First-principles data

Q: What does LDA give for tetragonal B2CS (I-42d)?
A: The cell volume is 137.0 Å³ and the number of formula units Z is 4.

Q: What does PET-OMat-S (machine-learned potential) give for monoclinic Sr2In2O5 (C2/m)?
A: The unit cell volume is 276.6 Å³ and the number of atoms in the cell is 18.

Task: estimate the r²SCAN result for La7Mg3Rh2 (Cm).
Answer: volume of the unit cell (Z = 4) 1443 Å³

Task: estimate the r²SCAN+U result for rhombohedral vanadium(II) oxide (R-3m).
Answer: unit cell volume (hexagonal axes) 303.6 Å³, number of formula units Z 15 and volume per atom 10.12 Å³

Q: What does r²SCAN give for monoclinic TaCu6Ni2 (C2/m)?
A: The unit cell volume is 215.2 Å³, the number of formula units Z is 2 and the volume per atom is 11.96 Å³.

Q: What does PBEsol give for ReIr3 (P63/mmc)?
A: The volume of the unit cell is 112.8 Å³ and the number of formula units Z is 2.

Q: What does r²SCAN give for orthorhombic In3BP3As (Amm2)?
A: The cell volume V (16 atoms) is 360.5 Å³.

Q: What does r²SCAN+D4 give for triclinic Cu2Hg2In2Te3S3 (P1)?
A: The conventional cell volume is 321.8 Å³ and the number of formula units Z is 1.

Q: What does r²SCAN+rVV10 give for orthorhombic NiInSn (Ima2)?
A: The unit cell volume is 218.3 Å³, the number of atoms in the cell is 12 and the volume per atom is 18.19 Å³.

Q: What does rSCAN give for Co3GeAl2 (P4/mmm)?
A: The unit cell volume (6 atoms) is 68.89 Å³.

Task: estimate the r²SCAN+rVV10 result for tetragonal Li2MoS4 (I-42m).
Answer: unit cell volume 333.6 Å³ and number of formula units Z 2

Task: estimate the SevenNet-0 (machine-learned potential) result for Pt4Cd3Al (Fmmm).
Answer: conventional cell volume (32 atoms) 542.3 Å³